According to r2SCAN+U, CuAgF3 [C2/c, no. 15] has an E above hull of 1 meV/atom and a calculated density of 6.12 g/cc. According to r²SCAN, NpY2Ca3N6 [C2/m, no. 12] has an E above hull of 0.0 meV/atom, an E_coh of 5.59 eV per atom, a calculated density of 5.85 g/cc and a formation energy with SOC of -1.641 eV per atom. At the r²SCAN level, CrSr2O5 [C2/m, no. 12] shows an E above hull of 61 meV/atom, an E_coh of 5.26 eV per atom and a calculated density of 3.95 g/cc. At the r²SCAN level, GeF3 [R-3, no. 148] shows an E above hull of 14 meV/atom, an E_coh of 4.05 eV per atom and a calculated density of 3.96 g/cc. According to r2SCAN+rVV10, SnCs4SiSe6 [Cm, no. 8] has an E above hull of 4 meV/atom, an E_coh of 3.45 eV per atom, a calculated density of 4.22 g/cc and a formation energy with SOC of -1.145 eV per atom. At the r2SCAN+U+rVV10 level, Cs3TlFe2Cl8 [C2] shows an E above hull of 58 meV/atom, a calculated density of 3.66 g/cc and a formation energy with SOC of -1.658 eV per atom. According to r2SCAN+U, NiSbF5 [P-1, no. 2] has an E above hull of 85 meV/atom, a calculated density of 4.68 g/cc and a formation energy with SOC of -2.325 eV per atom. According to r²SCAN, CaNb2O21P6 [C2/m, no. 12] has an E above hull of 0.0 meV/atom, an E_coh of 5.75 eV per atom and a calculated density of 2.83 g/cc. At the r2SCAN+rVV10 level, MgGaAlTe4 [I-4] shows an E above hull of 2 meV/atom, an E_coh of 3.29 eV per atom, a calculated density of 4.66 g/cc and a formation energy with SOC of -0.620 eV per atom. According to r²SCAN, PuLi2Rb2O6 [R-3m, no. 166] has an E above hull of 110 meV/atom, an E_coh of 4.32 eV per atom, a calculated density of 5.03 g/cc and a formation energy with SOC of -2.130 eV per atom. According to r2SCAN+rVV10, TeSO5 [P-1, no. 2] has an E above hull of 0.0 meV/atom, an E_coh of 4.10 eV per atom, a calculated density of 4.26 g/cc and a formation energy with SOC of -1.254 eV per atom. At the r2SCAN+rVV10 level, As2S3 [C2/m, no. 12] shows an E above hull of 61 meV/atom, an E_coh of 3.18 eV per atom and a calculated density of 3.75 g/cc. In experiments on As2S3 (phase not stated), the cohesive energy is 3.32 eV per atom (heats of formation) and the density is 3.43 g/cm³ (printed as specific gravity). At the r2SCAN+rVV10 level, Ca2P2S6 [C2/m, no. 12] shows an E above hull of 78 meV/atom, an E_coh of 4.18 eV per atom and a calculated density of 2.29 g/cc. At the r²SCAN level, Al2SrC2 [P-3m1, no. 164] shows an E above hull of 0.0 meV/atom, an E_coh of 5.07 eV per atom and a calculated density of 3.89 g/cc. According to r2SCAN+U, V2AuO6 [P-1, no. 2] has an E above hull of 51 meV/atom, a calculated density of 5.35 g/cc and a formation energy with SOC of -1.781 eV per atom. According to r2SCAN+rVV10, C19H20O4 [P1, no. 1] has an E above hull of 170 meV/atom, an E_coh of 4.98 eV per atom and a calculated density of 1.41 g/cc. According to r2SCAN+U, Ca2Fe2O5 [Pnma] has an E above hull of 0.0 meV/atom and a calculated density of 4.03 g/cc. Experimentally, Ca2Fe2O5 (Pnma) has a density of 4 g/cm³. At the r2SCAN+U level, Zn2Mn3O8 [C2/m] shows an E above hull of 10 meV/atom and a calculated density of 5.29 g/cc. Experiment gives Zn2Mn3O8 (ordered spinel) a density of 5.06 g/cm³ (X-ray density). According to r²SCAN, Rb2KOsO4 [I4/mmm] has an E above hull of 0.0 meV/atom, an E_coh of 4.24 eV per atom, a calculated density of 4.99 g/cc and a formation energy with SOC of -1.515 eV per atom. According to r2SCAN+U, BaV10O17 [C2/c] has an E above hull of 0.0 meV/atom and a calculated density of 5.03 g/cc. According to r2SCAN+U, CrIn3O6 [P21/c, no. 14] has an E above hull of 79 meV/atom and a calculated density of 7.14 g/cc. According to r²SCAN, CuLaCaS3 [Pnma, no. 62] has an E above hull of 26 meV/atom, an E_coh of 5.06 eV per atom and a calculated density of 4.41 g/cc. At the r²SCAN level, SrBiO5As [P-1, no. 2] shows an E above hull of 0.0 meV/atom, an E_coh of 4.66 eV per atom, a calculated density of 5.94 g/cc and a formation energy with SOC of -1.964 eV per atom. At the r2SCAN+U+rVV10 level, MgNiF6 [R-3m] shows an E above hull of 149 meV/atom and a calculated density of 3.04 g/cc. According to r²SCAN, SrBi6O20P4 [P-1, no. 2] has an E above hull of 0.0 meV/atom, an E_coh of 4.87 eV per atom, a calculated density of 6.96 g/cc and a formation energy with SOC of -2.005 eV per atom. According to r²SCAN, Ga7InN8 [Cm, no. 8] has an E above hull of 30 meV/atom, an E_coh of 4.34 eV per atom and a calculated density of 6.26 g/cc. At the r2SCAN+rVV10 level, Ga2TeS4 [I4/m, no. 87] shows an E above hull of 8 meV/atom, an E_coh of 3.56 eV per atom, a calculated density of 4.07 g/cc and a formation energy with SOC of -0.575 eV per atom. At the r2SCAN+U level, VAlO3 [Pnma, no. 62] shows an E above hull of 88 meV/atom and a calculated density of 4.71 g/cc. At the r2SCAN+U+rVV10 level, NiRa2Cl6 [Fm-3m, no. 225] shows an E above hull of 0.0 meV/atom, a calculated density of 5.29 g/cc and a formation energy with SOC of -2.288 eV per atom. According to r²SCAN, CeLi2SbS4 [Imma, no. 74] has an E above hull of 57 meV/atom, an E_coh of 4.07 eV per atom, a calculated density of 3.86 g/cc and a formation energy with SOC of -1.377 eV per atom. At the r2SCAN+U level, SrCo2(PO4)2·2H2O [C2/m, no. 12] shows an E above hull of 9 meV/atom and a calculated density of 3.87 g/cc. According to r²SCAN, LiNH2SO3 [Pca21, no. 29] has an E above hull of 78 meV/atom, an E_coh of 4.05 eV per atom and a calculated density of 2.02 g/cc.